With DFT (r2SCAN), we obtain for F7 Nb1 Pb1 [Pa-3] a volume of the conventional unit cell of 906.5 Å³ and a number of formula units Z of 8. Calculations on Re2 V13 [P-1] with DFT (r2SCAN) yield a volume of the conventional unit cell of 200.9 Å³ and a number of atoms in the cell of 15. With DFT (PBEsol), we obtain for hcp Ti a volume of the conventional unit cell (2 atoms) of 33.37 Å³. With PET-OMat-S+D3(BJ) (machine-learned potential), we obtain for geikielite (MgTiO3) [R-3] a volume of the conventional unit cell (hexagonal axes) of 308.8 Å³ and a number of formula units Z of 6. Calculations on B2 MgAg [Pm-3m] with DFT (r2SCAN) yield a volume of the conventional unit cell (Z = 1) of 36.06 Å³. Calculations on Mg3 Pb1 Se4 [Pmmm] with PET-OMat-S (machine-learned potential) yield a volume of the conventional unit cell (8 atoms) of 188.0 Å³. With r2SCAN+rVV10, we obtain for O7 Zr3 [C2/m] a volume of the conventional unit cell (Z = 8) of 950.4 Å³ and a volume per atom of 11.88 Å³. With r2SCAN+rVV10, we obtain for Ag2 Cd1 I4 [I-42m] a volume of the conventional unit cell (Z = 2) of 512.8 Å³. With WC, we obtain for Al1 Ir1 Li1 Nb1 [F-43m] a volume of the conventional unit cell of 230.0 Å³, a number of atoms in the cell of 16 and a volume per atom of 14.38 Å³. With PBE+D3(BJ), we obtain for Janus SnSSe [P3m1] a volume of the conventional unit cell (Z = 1) of 71.77 Å³. With r2SCAN+U+rVV10, we obtain for O4 W1 Zn2 [C2/c] a volume of the conventional unit cell of 368.5 Å³ and a number of formula units Z of 4. Calculations on Cs2 S3 Ti1 [I4mm] with DFT (r2SCAN) yield a volume of the conventional unit cell of 406.3 Å³ and a number of formula units Z of 2. With DFT (PBEsol), we obtain for high tridymite (SiO2) a volume of the conventional unit cell (12 atoms) of 205.5 Å³. With SCAN, we obtain for Mn3Sn2O2 [R-3m] (remark: doubtful) a volume of the conventional unit cell (hexagonal axes, Z = 3) of 378.1 Å³ and a volume per atom of 18.01 Å³. With DFT (r2SCAN), we obtain for Pb3HfTi2O9 [P4mm] (remark: doubtful: it relaxed to a cell whose proportions differ from the given one's by over 8%) a volume of the conventional unit cell (15 atoms) of 199.5 Å³. Calculations on Cu2 F8 In1 [C2/m] with DFT (r2SCAN) yield a volume of the conventional unit cell of 266.9 Å³ and a number of atoms in the cell of 22.